{"compound": "Co-Ni compound Co4Ni", "space_group": "Immm, No. 71", "system": "+1.6% biaxial strain in the (100) plane, other dimensions held", "method": "r2SCAN", "near-Fermi-level density of states (DOS, window half-width ≈ 0.2 eV) [states/eV per atom]": 0.888, "degree of spin polarisation around EF [%]": -69.71, "maximum site-projected spin moment [Bohr magnetons]": 1.950}